First-principles data

Formula & Space group & System & Functional & Result & measured \\
\hline
CuGePS & Pca2$_1$, #29 & - & r2SCAN meta-GGA & theoretical density 4.41 g/cm^3; energy above the convex hull of competing phases 8 meV/atom; E$_{coh}$ 3.81 eV/atom & - \\
Sr8Fe7WO24 & Pm-3m & - & r2SCAN+U & theoretical density 5.87 g/cm^3; energy above the convex hull of competing phases 2 meV/atom; total DOS at the Fermi energy 0.05 per eV per atom & - \\
Co$_5$Be$_3$GeSi & P4/nmm, #129 & - & r2SCAN meta-GGA & theoretical density 7.41 g/cm^3; energy above the convex hull of competing phases 9 meV/atom; E$_{coh}$ 4.68 eV/atom; total DOS at the Fermi energy 0.24 per eV per atom & - \\
HfTiSb & Pnma & - & r2SCAN meta-GGA & theoretical density 9.55 g/cm^3; energy above the convex hull of competing phases -39 meV/atom; E$_{coh}$ 5.12 eV/atom; total DOS at the Fermi energy 0.55 per eV per atom & - \\
CaPb2MgO6 & R-3 & - & r2SCAN meta-GGA & theoretical density 7.16 g/cm^3; energy above the convex hull of competing phases 26 meV/atom; E$_{coh}$ 4.50 eV/atom & - \\
θ-aluminium oxide & C2/m, #12 & - & r2SCAN+rVV10 & theoretical density 3.64 g/cm^3; energy above the convex hull of competing phases 30 meV/atom; E$_{coh}$ 6.55 eV/atom & density = 3.56 g/cm³ (θ, monoclinic); Al2O3 (phase not stated): cohesive energy = 3076 kJ/mol (298.15 K, enthalpy of atomisation at 298 K) \\
La$_3$Cu$_2$Ga$_4$ & C2/m, #12 & - & r2SCAN meta-GGA & theoretical density 6.71 g/cm^3 & - \\
Zr$_9$Pb$_2$C$_8$ & P-3m1, #164 & - & r2SCAN meta-GGA & theoretical density 7.65 g/cm^3; energy above the convex hull of competing phases 33 meV/atom; E$_{coh}$ 7.08 eV/atom; total DOS at the Fermi energy 0.31 per eV per atom & - \\
NiPdO$_3$ & P2$_1$/c, #14 & - & r2SCAN meta-GGA & theoretical density 7.21 g/cm^3; energy above the convex hull of competing phases 28 meV/atom; E$_{coh}$ 4.23 eV/atom & - \\
SrP$_2$O$_6$ (strontium metaphosphate) & P2$_1$/c, #14 & - & r2SCAN meta-GGA & theoretical density 3.19 g/cm^3; energy above the convex hull of competing phases 7 meV/atom; E$_{coh}$ 5.57 eV/atom & SrP2O6 (amorphous): density = 3.15 g/cm³ (melt-quenched glass) \\
Na2ZnGeO4 & Pmn21 & - & r2SCAN meta-GGA & theoretical density 3.91 g/cm^3; E$_{coh}$ 4.22 eV/atom & - \\
TiTa2Se7 & C2/m & - & r2SCAN+D4 & theoretical density 7.24 g/cm^3; energy above the convex hull of competing phases 48 meV/atom; total DOS at the Fermi energy 0.23 per eV per atom & - \\
La$_2$GeTe$_4$ & P-4m2, #115 & non-spin-polarized & r2SCAN+rVV10 & theoretical density 6.37 g/cm^3; E$_{coh}$ 4.54 eV/atom; total DOS at the Fermi energy 0.264 per eV per atom & - \\
ZnBeGe$_2$N$_4$ & Pmn2$_1$, #31 & - & r2SCAN meta-GGA & theoretical density 5.62 g/cm^3; energy above the convex hull of competing phases 21 meV/atom; E$_{coh}$ 4.55 eV/atom & - \\
a-Si-Al-O-N (cation ratio Si:Al = 82:18, N/(N+O) = 0.22) & - & - & a learned potential & mass per unit volume 2.509 g/cm^3; number density (ρ$_N$) 75.219 atoms/nm³; mean cation coordination number 4.020 & - \\
CuNb$_3$O$_8$ & C2/c, #15 & - & HSE06 hybrid DFT & theoretical density 5.531 g/cm^3; nearest-neighbor distance averaged over all atoms 1.889 Å; lattice parameter a 9.523 Å; b 11.76 Å; lattice parameter c 5.041 Å; interaxial angle β in the conventional cell 90.86 degrees & - \\